BeAl2O4 (P-3m1), (10-11)-oriented surface by r2SCAN (remark: may be polar) → surface energy σ 1.98 J/m²
La3Mg3Ni2Au (P-62m), (11-21) surface, no spin by r2SCAN → surface energy σ 0.91 J/m²
KAcTe2 (Fm-3m), (111)-oriented surface by r2SCAN+rVV10 → surface energy σ 0.43 J/m²
Th2Ni (I4/mcm), (211) surface, no spin by PBE → surface energy σ 1.16 J/m²
Y4Sn3 (I-43d), (100)-oriented surface by r2SCAN → surface energy σ 1.11 J/m²
PtCo2Si6 (Immm), (001)-oriented surface, slab thickness = 17.1 Å by PBE (remark: doubtful: it includes the strain energy of another functional's geometry) → surface energy σ 1.73 J/m²
Hf9Pb4C6 (R-3m), (0001) surface by r2SCAN+rVV10 → surface energy σ 0.42 J/m²
MgPdPt (Cmmm), (100) surface by r2SCAN → surface energy σ 1.49 J/m²
ordered Cd0.8Hg0.2Te (R3m), (11-20)-oriented surface, slab thickness = 4.6 Å by PBEsol → surface energy σ 0.21 J/m²
B20 MnSi, (001)-oriented surface, slab thickness = 4.5 Å by PBE → surface energy σ 2.01 J/m²
W2O3Se5 (Cc), (111)-oriented surface by r2SCAN+rVV10 (remark: perhaps lowered by a distortion) → surface energy σ 0.32 J/m²
Pt5Si2 (I4/mcm), (116)-oriented surface by r2SCAN (remark: perhaps lowered by a distortion) → surface energy σ 1.64 J/m²